Calculations on platinum tin selenide (PtSnSe$_{4}$) in C2/m (temperature: 600 K) with r²SCAN+rVV10 yield a frequency at which the normalised accumulated lattice thermal conductivity reaches 50% of 53 cm⁻¹ and a frequency at which the normalised accumulated lattice thermal conductivity reaches 90% of 106 cm⁻¹.
With DFT-r2SCAN, we obtain for strontium tin oxide (Sr$_{6}$Sn$_{2}$O) in P2$_{1}$/c an energy above hull (E$_{hull}$) of 69 meV/atom, a cohesion energy of 3.36 eV atom⁻¹, a density ρ of 4.38 g/cm^3 and an E$_{form}$ (SOC) of -1.126 eV atom⁻¹.
Calculations on cobalt palladium rhodium oxide (Co$_{2}$PdRhO$_{6}$) in R3 with r²SCAN+U yield an E$_{form}$ of -0.99 eV atom⁻¹.
With DFT-r2SCAN, we obtain for Ca$_{4}$ZrTi$_{3}$Ge$_{4}$O$_{20}$ in P$\bar{1}$ a pressure coefficient of the band gap dE_g/dP of 21.5 meV/GPa, a computed dE_g/d ln V of -2.33 eV and a bulk modulus of 108 GPa.
With r²SCAN with HSE06 band edges, we obtain for $\mathrm{Vac_{Ag}}$ in silver sesquioxide in Fdd2 (at the chemical potentials of the host's decomposition phases) an energy of formation for net charge +2 with the electron chemical potential at the VBM of 0.84 eV, an energy of formation for net charge +1 with the electron chemical potential at the VBM of 1.03 eV, an energy of formation for net charge -1 with the electron chemical potential at the VBM of 4.11 eV and an energy of formation for net charge -2 with the electron chemical potential at the VBM of 6.03 eV.
With r²SCAN+rVV10 with HSE06 band edges, we obtain for Cd vacancy in Cd4SeS3 in Pmn21 (site 2a at 0 0.16 0) (remark: further charges may be stable) an unpaired electron count at charge +2 of 0.00, an unpaired electron count at charge -1 of 1 and an unpaired electron count at charge -2 of 0.00.
Calculations on the 119Sn Mössbauer spectrum of Mg4SnN4 in P-1 with DFT-r2SCAN yield a Sn isomer shift relative to CaSnO$_{3}$ or SnO$_{2}$ of 0.90 mm/s, a Sn quadrupole splitting of 1.08 mm/s, an EFG V$_{zz}$ (Sn) of -12.7 ×10²¹ V/m² and an electric field gradient asymmetry η at the tin nucleus of 0.41.
Calculations on the (110) antimony oxysulfide surface in Cmc2$_{1}$ (film thickness 7.4 Å) with vdW-DF-cx yield a surface ionization energy of 5.73 eV.